Computed values

At the r2SCAN meta-GGA level, tetragonal Y$_{5}$Ag$_{2}$Bi (space group I4/mcm) shows a CIELAB lightness of 72, a CIELAB red-green coordinate a* of 3, a color parameter b* of 9 and a CIELAB chroma C* of 10.
According to r2SCAN meta-GGA, Ag2Au8Sn (space group C2/m) has a Bader volume averaged over Ag sites of 15.6 Å³, a Bader volume averaged over Au sites of 18.7 Å³ and a Bader volume averaged over Sn sites of 16.7 Å³.
According to r2SCAN+rVV10, orthorhombic SrAu$_{3}$Sb (space group Cmcm) has a ρλ along the worst axis of 35.5 ×10⁻¹⁶ Ω m².
At the r2SCANh level, rhombohedral Na$_{2}$InRhS$_{4}$ (space group R-3m) shows a calculated smallest direct band-gap energy E$_{g}$,dir of 2.37 eV, a D$_{calc}$ of 4.27 g/cm^3 and an energy relative to the most stable decomposition products of 22 meV per atom.